PBEsol run on LiBa4CaSi8B4O28 (space group Fmm2), (111) surface finished: surface energy per unit area = 0.88 J m⁻²
r²SCAN+rVV10 run on P63/mmc Hf2S(0001) on Ia-3 Y2O3(110) (remark: this method failed a lab check: work of separation) finished: work of separation W_sep = 1.76 J m⁻²
r2SCAN run on CuHgZnGaTe4 (space group I-4) finished: ΔE vs. competing phases = 13 meV per atom
r²SCAN+D3(BJ) run on TiSeS (space group P-4m2) finished: modulus of rigidity (Hill average) = 12.04 GPa, Young's modulus (Voigt–Reuss–Hill average) = 30.90 GPa, C11 = 66.20 GPa, C12 = 9.00 GPa, C13 = 12.50 GPa
r2SCAN run on knorringite (Mg3Cr2Si3O12) finished: shear modulus = 69 GPa, elastic modulus = 181 GPa
r²SCAN+rVV10 run on cesium magnesium chloride(10-10) slab (space group P63/mmc) finished: surface IP = 6.50 eV
PBEsol run on SnSiO4 (space group Cmmm), Bi substituting for Si, 1 in 4 finished: substitutional energy = 5.96 eV
r²SCAN+rVV10 run on Na3InS3 (sodium indium sulfide) (space group C2/c) finished: mean atoms-in-molecules (AIM) basin volume for Na = 10.1 Å^3, mean atoms-in-molecules (AIM) basin volume for In = 19.5 Å^3, mean atoms-in-molecules (AIM) basin volume for S = 40.5 Å^3
PBEsol run on Mn2CuIn3 intermetallic (space group P4/mmm) finished: net spin moment = 1.01 μB per atom
HSE06 + SOC run on mercury telluride (space group P3221), free carriers (electrons) finished: thermopower S with 1e+18 carriers/cm³ at room temperature = -354 μV K⁻¹, thermopower S with 1e+19 carriers/cm³ at room temperature = -183 μV K⁻¹, thermopower S with 1e+20 carriers/cm³ at room temperature = -104 μV K⁻¹
r2SCAN run on CaTm2S4 (calcium thulium sulfide) (space group Pnma) finished: shortest Tm–S distance = 2.67 Å, shortest Ca–S distance = 2.86 Å
r²SCAN+rVV10 run on scandium oxysulfide (0001) on AgScO2 (0001) finished: work of separation W_sep = 0.99 J m⁻², d_min (film–substrate) = 2.03 Å, interface dipole barrier = -0.52 eV
r²SCAN+rVV10 run on Rb2K3NaI6 (rubidium potassium sodium iodide) (space group C2/m) finished: computed min. direct gap = 4.39 eV, computed band gap in the presence of spin-orbit coupling = 4.08 eV
r²SCAN+rVV10 run on CePdBi intermetallic (space group F-43m) finished: dE_g/dP = -34.0 meV/GPa, computed change in band gap per unit volumetric strain = 2.75 eV, computed aV (lowest direct gap) = 2.64 eV, slope of ln(magnetic moment) vs. ln(volume) = 0.32, bulk modulus of elasticity = 80.8 GPa
PBEsol run on TiRh5 intermetallic (space group Cmmm) finished: softest optical mode frequency at q = 0 (negative if unstable) = 143.8 cm^-1
r²SCAN + SOC run on thorium triselenide (space group P21/m), holes (remark: The undoped crystal's own electrons and holes change the coefficient by 10 μV/K or more up to 10¹⁸ per cm³ at 900 K, and the second set's often at heavier doping and lower temperature too. Those values hang on the gap, and on giving electrons and holes the same relaxation time. r2SCAN usually makes a gap too narrow. HSE06 gives these bands a gap of 2.04 eV) finished: thermopower S with 1e+18 carriers/cm³ at room temperature = 659 μV K⁻¹, thermopower S with 1e+19 carriers/cm³ at room temperature = 461 μV K⁻¹, thermopower S with 1e+20 carriers/cm³ at room temperature = 265 μV K⁻¹, thermopower S with 1e+21 carriers/cm³ at room temperature = 93 μV K⁻¹
r²SCAN+rVV10 run on C28H28Br2N4O10Zn (space group P-1) finished: mean atoms-in-molecules (AIM) basin volume for N = 13.4 Å^3, mean atoms-in-molecules (AIM) basin volume for H = 5.0 Å^3, mean atoms-in-molecules (AIM) basin volume for Zn = 8.9 Å^3, mean atoms-in-molecules (AIM) basin volume for C = 9.5 Å^3, mean atoms-in-molecules (AIM) basin volume for O = 16.5 Å^3, mean atoms-in-molecules (AIM) basin volume for Br = 36.3 Å^3
r2SCAN run on TiNb2Al intermetallic (space group Ama2) (remark: the magnetic order is undecided) finished: highest magnetic moment on any atom = 0.22 Bohr magnetons, magnetisation μ0M = 0.08 T, modulus of the electron spin polarization P(EF) = 1 %, energy of the lowest non-ferromagnetic order relative to the ferromagnetic state = 0.2 meV per magnetic atom
HSE06 + SOC run on YCd4O(BO3)3 (space group Cm), free carriers (electrons) finished: maximum power factor divided by relaxation time at room temperature = 2.6 ×10¹⁰ W/(m K² s), maximum power factor divided by relaxation time at 600 K = 7.4 ×10¹⁰ W/(m K² s), maximum power factor divided by relaxation time at 900 K = 13 ×10¹⁰ W/(m K² s)
r2SCAN run on Pd2Au3Sn2 intermetallic (space group C2/m) finished: Fermi-level DOS projected onto Pd 4d orbitals (per eV per Pd atom) = 0.16, Fermi-level DOS projected onto Au 5d orbitals (per eV per Au atom) = 0.065, Fermi-level DOS projected onto Sn 5s orbitals (per eV per Sn atom) = 0.11, Fermi-level DOS projected onto Sn 5p orbitals (per eV per Sn atom) = 0.29
PET-OMAD-S+D3(BJ) (machine-learned potential) run on NiAs-type MgSe (space group P63/mmc), +1.5% biaxial strain in the (0001) plane, other dimensions held finished: E_strain = 4.325 meV per atom, average in-plane stress (tensile positive) = 2.301 GPa
PBEsol run on Mg3CdTe4 (space group P-43m) finished: softest optical mode frequency at q = 0 (negative if unstable) = 40.97 cm^-1
r2SCAN run on Ba2Ca intermetallic (space group R-3m) finished: reflectivity at 450 nm = 62 %, reflectivity at 550 nm = 56 %, reflectivity at 633 nm = 59 %, reflectivity at 650 nm = 60 %
HSE06 run on Ca2TeO5 (space group C2/c) finished: computed E_gap = 4.48 eV